Computed values

crystal	space group	case	theory	phonon contribution to the thermal conductivity along c at room temperature (Peierls–Boltzmann equation, GGA-PBEsol) [W/(m·K)]
Zr3Y4O12	P-1	temperature: 300, grain: 20	PBEsol	4.83